| compound | symmetry | functional | result |
|---|---|---|---|
| La3SbBiAs | C2/c | LDA | cell volume V 763.0 Å³; number of atoms in the cell 24 |
| InIr3 | Pm-3m | PBEsol | cell volume V 61.01 Å³; number of atoms in the cell 4; volume per atom 15.25 Å³ |
| InCl (indium(I) chloride) | P2_1/m | PET-OMAD-S (machine-learned potential) | cell volume V (Z = 2) 110.7 Å³ |
| TiHf2ScN5 | Cm | PBEsol | cell volume V 216.0 Å³; number of atoms in the cell 18 |
| ZnNi3Ce2Si4 | P-4m2 | r2SCAN | cell volume V (Z = 1) 157.5 Å³ |
| C2ClNO | P-1 | HSE06+D3(BJ) | cell volume V (Z = 2) 183.0 Å³ |
| La8P4S3 | C2/m | PBEsol | cell volume V (30 atoms) 814.1 Å³ |
| InGaBi2 | P3m1 | mBEEF | cell volume V 139.8 Å³; number of atoms in the cell 4 |
| Ni2GeSi | Pmn2_1 | SevenNet-l3i5 (machine-learned potential) | cell volume V 102.9 Å³; number of formula units Z 2 |
| PdPbBN | P4/nmm | PBEsol | cell volume V 116.3 Å³; number of atoms in the cell 8 |
| AuRh3Mg8 | C2/m | PET-MAD-S 1.6 (machine-learned potential) | cell volume V 409.5 Å³; number of formula units Z 2 |
| ThPbI6 | P-31c | r2SCAN | cell volume V 741.8 Å³; number of atoms in the cell 16 |
| ScTh3 | Pm-3m | PET-MAD-S 1.6 (machine-learned potential) | cell volume V (Z = 1) 114.5 Å³ |
| AlB3N4 | Cm | PBE | cell volume V 114.0 Å³; number of formula units Z 2; volume per atom 7.128 Å³ |
| KIO3 (potassium iodate) | P6_3 | r2SCAN | cell volume V 239.3 Å³; number of formula units Z 2; volume per atom 23.93 Å³ |
| In6Hg3AuAg18 | C2/m | r2SCAN | cell volume V 2111 Å³; number of atoms in the cell 112 |